Simulation summary

[DFT-r2SCAN] Sc5NbGa6 (space group No. 12): orbital-resolved DOS at EF for Sc 3d (eV⁻¹ per Sc atom) = 0.74, orbital-resolved DOS at EF for Nb 4d (eV⁻¹ per Nb atom) = 1.26, orbital-resolved DOS at EF for Ga 4s (eV⁻¹ per Ga atom) = 0.031, orbital-resolved DOS at EF for Ga 4p (eV⁻¹ per Ga atom) = 0.22
[DFT-r2SCAN] Nb8Ge (space group No. 69): orbital-resolved DOS at EF for Nb 4d (eV⁻¹ per Nb atom) = 0.79, orbital-resolved DOS at EF for Ge 4s (eV⁻¹ per Ge atom) = 0.036, orbital-resolved DOS at EF for Ge 4p (eV⁻¹ per Ge atom) = 0.22